Computed values

orthorhombic PtSi | DFT (PBE) | unit cell volume (Z = 4): 123.4 Å³ | volume per atom: 15.42 Å³
Ag3PtLa2 (Pmm2) | r2SCAN+rVV10 | unit cell volume: 142.3 Å³ | number of formula units Z: 1 | volume per atom: 23.72 Å³
Ba4H4ICl3 (I4mm) | SCAN+rVV10 | cell volume (Z = 2): 586.4 Å³
PbCaTi2O6 (P4/mmm) | SevenNet-0 (machine-learned potential) | volume of the conventional unit cell (10 atoms): 121.3 Å³
MnBr2·2H2O (C2/m) | r2SCAN+U+rVV10 | conventional cell volume: 258.7 Å³ | number of atoms in the cell: 18
Co5Te3O12 (P3) | r2SCAN+U+rVV10 | volume of the conventional unit cell: 254.0 Å³ | number of formula units Z: 1
NaBiTe2 (R-3m) | DFT (PBEsol) | unit-cell volume (hexagonal axes): 384.9 Å³ | number of atoms in the cell: 12
W2Cr5 (I4/mmm) | r2SCAN meta-GGA | volume of the conventional unit cell (Z = 2): 178.0 Å³
A-La2O3 | PET-OMat-S (machine-learned potential) | cell volume V (Z = 1): 82.94 Å³
YSc2InN4 (C2/m) | SevenNet-0 (machine-learned potential) | volume of the unit cell (Z = 2): 202.8 Å³
HfY2N3 (I4/mmm) | rMS-RPBEl | cell volume V (12 atoms): 162.7 Å³
R8 Sn | PET-OMAD-S (machine-learned potential) | conventional cell volume (hexagonal axes, 24 atoms): 733.0 Å³
Zr3HfN (Pm-3m) | r2SCAN meta-GGA | unit cell volume: 94.22 Å³ | number of atoms in the cell: 5 | volume per atom: 18.84 Å³
Cu2SrO2 (I4_1/amd) | r2SCANh | volume of the conventional unit cell (20 atoms): 291.0 Å³ | volume per atom: 14.55 Å³
CdZn2Mg2O5 (Cm) | DFT-LDA | unit-cell volume: 247.0 Å³ | number of formula units Z: 2
Cd3ZnS3Se (R3m) | PET-OMat-S (machine-learned potential) | unit cell volume (hexagonal axes): 491.3 Å³ | number of formula units Z: 3
In3NPAs (Imm2) | PET-MAD-S 1.6+D3(BJ) (machine-learned potential) | unit cell volume (12 atoms): 268.1 Å³ | volume per atom: 22.34 Å³
LaCa2Sr6 (P-1) | r2SCAN meta-GGA | conventional cell volume (Z = 2): 916.7 Å³
Ir3Hf3Ge2 (Cmcm) | DFT (PBE) | unit cell volume: 570.6 Å³ | number of atoms in the cell: 32 | volume per atom: 17.83 Å³
InAl3AsBi3 (Amm2) | r2SCAN meta-GGA | unit-cell volume (16 atoms): 499.0 Å³ | volume per atom: 31.19 Å³
Sn2PdRhSr (I-4m2) | r2SCAN meta-GGA | volume of the unit cell: 233.9 Å³ | number of atoms in the cell: 10
InCr5V6 (Immm) | SevenNet-l3i5 (machine-learned potential) | cell volume V (Z = 2): 322.9 Å³
CO2 (Pbcn) | SevenNet-0+D3(BJ) (machine-learned potential) | volume of the conventional unit cell: 176.9 Å³ | number of formula units Z: 4 | volume per atom: 14.74 Å³
InFeLi2O4 (Pm) | r2SCAN+U | unit cell volume (8 atoms): 94.80 Å³
NiRuErSi2 (I-4m2) | MACE-MPA-0 (machine-learned potential) | unit cell volume: 157.3 Å³ | number of atoms in the cell: 10 | volume per atom: 15.73 Å³
Zr5Te2S2 (C2/m) | r2SCAN meta-GGA | unit cell volume: 406.7 Å³ | number of formula units Z: 2
SnHfBaSrO6 (P4/mmm) | DFT (PBEsol) | volume of the conventional unit cell (20 atoms): 277.2 Å³
Zn2SeTe (I-42d) | PET-MAD-S 1.6+D3(BJ) (machine-learned potential) | volume of the conventional unit cell: 400.2 Å³ | number of atoms in the cell: 16
ZnBaO2 (Cmcm) | PET-OMAD-S (machine-learned potential) | unit cell volume (16 atoms): 243.9 Å³
SnGeTe2 (R3m) | rev-vdW-DF2 | cell volume V (hexagonal axes): 373.3 Å³ | number of formula units Z: 3
Sn3NiP4 (I-42m) | MACE-MPA-0 (machine-learned potential) | conventional cell volume: 366.9 Å³ | number of formula units Z: 2 | volume per atom: 22.93 Å³
Zn2AuMg (Fm-3m) | r2SCAN meta-GGA | unit-cell volume: 250.6 Å³ | number of formula units Z: 4